r2SCAN+rVV10 run on Cs2GdInSe4 in I-42m finished: ρ_calc = 5.28 g/cm³, decomposition energy ΔEd (compound minus competing phases) = 130 meV per atom, crystal binding energy relative to isolated atoms = 3.87 eV atom⁻¹
DFT-PBEsol run on pyrite-type MgSe2 in Pa-3 finished: lowest Γ-point phonon frequency excluding acoustic modes (imaginary reported as negative) = 71.04 cm^-1, Tr(κL)/3 at 300 K = 5.730 W/(m·K), Tr(κL)/3 at 300 K with zero isotopic mass variance = 6.146 W/(m·K)
DFT-PBEsol run on zinc-blende GaAs in F-43m, +1.5% shear strain between [110] and [001] finished: lowest Γ-point phonon frequency excluding acoustic modes (imaginary reported as negative) = 265.7 cm^-1, Tr(κL)/3 at 300 K = 35.99 W/(m·K), Tr(κL)/3 at 300 K with zero isotopic mass variance = 36.73 W/(m·K); vs experiment: unstrained GaAs (F-43m): thermal conductivity 46 W/(m K) (typical value)
DFT (r2SCAN) run on CaZn5 in P6/mmm finished: volume per atom = 17.0 Å3/atom
r2SCAN+rVV10 run on SrMn2Sb2 in P-3m1 finished: ρ_calc = 5.27 g/cm³, decomposition energy ΔEd (compound minus competing phases) = -51 meV per atom, crystal binding energy relative to isolated atoms = 3.55 eV atom⁻¹
DFT-PBEsol run on HfTaC2 in P4/mmm finished: volume per atom = 11.5 Å3/atom
VASP (PBEsol with hybrid band edges) run on 400 °C-annealed InAs with a GaAs content of 47% and zinc doping of 10^19.3 cm⁻³ (growth conditions: 800 °C, anion share 0.9, 10^−1 bar hydrogen) finished: log₁₀(p/cm⁻³) = 19.28, acceptor ionisation energy = 0.0190 eV, dopant supersaturation = -0.273 eV
hybrid DFT (HSE06) run on V2BrCl3 in R-3m finished: computed minimum direct band gap = 4.13 eV